{"formula": "MoZn6", "sg": "No. 225", "xc": "r2SCAN", "R(450 nm) [%]": 43, "R(550 nm) [%]": 43, "R(633 nm) [%]": 43, "R(650 nm) [%]": 43}